Computed values

Q: What does DFT-PBE give for tetragonal Cl6Cs2Ta (I4/mmm)?
A: The unit cell volume is 598.9 Å³ and the number of formula units Z is 2.

Task: estimate the DFT-PBEsol result for tetragonal Ag2Al2Cu (I4/mmm).
Answer: unit cell volume (10 atoms) 152.6 Å³ and volume per atom 15.26 Å³

Q: What does SevenNet-l3i5 (machine-learned potential) give for monoclinic ordered CaLaAl0.5Ga0.5S4 (Pm)?
A: The unit cell volume (14 atoms) is 333.4 Å³.

Q: What does r2SCAN+rVV10 give for rhombohedral KPrSe2 (R-3m)?
A: The unit cell volume (hexagonal axes, 12 atoms) is 372.4 Å³ and the volume per atom is 31.03 Å³.

Q: What does SOGGA give for orthorhombic O8Si3W (Immm)?
A: The unit cell volume (24 atoms) is 209.5 Å³.

Task: estimate the PET-OMat-S (machine-learned potential) result for monoclinic NbO5Ta (Pm).
Answer: unit cell volume 100.0 Å³, number of atoms in the cell 7 and volume per atom 14.29 Å³

Q: What does r2SCAN+SOC give for hexagonal SbYZn (P6_3/mmc)?
A: The unit cell volume is 277.5 Å³ and the number of atoms in the cell is 12.

Q: What does DFT-PBEsol give for MnFe3 (Cmmm)?
A: The unit cell volume (8 atoms) is 87.20 Å³.

Task: estimate the DFT-PBE result for monoclinic C2O10Si3 (C2).
Answer: unit cell volume (Z = 2) 464.2 Å³

Q: What does DFT (r2SCAN) give for Y3Zn2Si3 (Cmcm)?
A: The unit cell volume is 647.4 Å³ and the number of formula units Z is 4.

Task: estimate the PBEsol+D3 result for hexagonal NaLiSO4 (lithium sodium sulfate) (P6_3).
Answer: unit cell volume (14 atoms) 175.7 Å³

Q: What does DFT-PBEsol give for TaIrCu2Ni2 (Imm2)?
A: The unit cell volume is 145.4 Å³, the number of atoms in the cell is 12 and the volume per atom is 12.12 Å³.